Crystal  Theory  Interfacial separation [angstrom]
Ca (111)/orthorhombic perovskite-type LaScO₃ (100) interface  r2SCAN+rVV10  1.66